Compound & Symmetry & Functional & S_vib(50 K) [J/(mol K)] & S_vib(100 K) [J/(mol K)] & S_vib(200 K) [J/(mol K)] & S_vib(298 K) [J/(mol K)] & S_vib(600 K) [J/(mol K)] & S_vib(1000 K) [J/(mol K)] & measured \\
\hline
NiAs-type MnSb & P63/mmc & r²SCAN & 9.6 & 28.8 & 57.6 & 76.4 & 110.6 & 135.8 & standard entropy 92.5 J/(mol K) (hexagonal, 298 K) \\
NaCsSe & P4/nmm & r2SCAN+rVV10 & 27.0 & 62.1 & 108.0 & 136.5 & 188.1 & 226.2 & - \\
MgZnO2 & Pna21 & r²SCAN & 4.0 & 16.8 & 46.4 & 73.2 & 133.2 & 182.0 & - \\
ordered Ag2Te0.5S2.5 & I4/m & r²SCAN & 31.0 & 80.5 & 152.5 & 199.5 & 284.5 & 348.0 & - \\
CrAlBiO6 & P42nm & r²SCAN & 6.3 & 27.9 & 87.3 & 144.9 & 276.3 & 384.3 & - \\
Y4N2Se2S & C2/m & r²SCAN & 21.6 & 79.2 & 180.0 & 254.7 & 400.5 & 513.0 & - \\
GaSbO3 & R-3 & r2SCAN+rVV10 & 8.0 & 26.0 & 65.5 & 99.5 & 174.5 & 235.0 & - \\
Sn2P2S6 & Pc & r2SCAN+rVV10 & 47 & 118 & 231 & 313 & 474 & 598 & - \\